Calculated properties

1. CuAl2–α-Ga2O3(0001) interface: r2SCAN with HSE06 band edges (remark: this method failed its lab check) electron barrier -0.69 eV, hole barrier 5.31 eV
2. CoLa2O6Sn (space group P21/c): r2SCAN+U elastic constant (C46) 3.6 GPa
3. a-Si0.39La0.31Zr0.3O1.85: r2SCAN+rVV10 (remark: a learned potential made the glass) harmonic heat capacity (500 K) 0.550 J/(g K), harmonic heat capacity (600 K) 0.574 J/(g K)
4. Ba2Cl2PTl (space group P-6m2), -2.25% [1-100] uniaxial strain: DFT-r2SCAN energy relative to the unstrained cell 1.799 meV/atom, uniaxial stress, positive in tension -0.662 GPa